According to r2SCAN, Lu₂WO₆ (P2/c, #13) (600 K) has a phonon thermal conductivity (κph) of 2.8 W/(m·K), a phonon thermal conductivity of the isotopically pure crystal of 2.8 W/(m·K), a lattice thermal conductivity including grain-boundary scattering (100 nm grains) of 2.3 W/(m·K), a lattice thermal diffusivity of 0.87 mm²/s, a CV per unit volume of 3.21 MJ/(m³ K) and a heat-capacity-weighted anharmonic linewidth (% of frequency) of 4.3.
At the r2SCAN+rVV10 level, Cs₂GeS₄ (C2/m, #12) shows a C11 of 38.8 GPa, a C12 of 8.4 GPa, a C13 of 12.9 GPa, a C22 of 34.5 GPa, a C23 of 8.1 GPa and a C33 of 35.4 GPa.
At the r2SCAN shifted to the HSE06 gap level, CeAl₄C₄ (I4/m, #87) shows an index of refraction at 589 nm for light polarized perpendicular to the c-axis of 3.62 and an index of refraction along c at a wavelength of 589 nm of 3.54.
At the r2SCAN+rVV10 level, Rb₃LaAc₂Se₆ (C2/m, #12) shows a mean Rb Bader volume of 29.5 Å^3, a mean La Bader volume of 22.8 Å^3, a mean Ac Bader volume of 26.2 Å^3 and a mean Se Bader volume of 43.0 Å^3.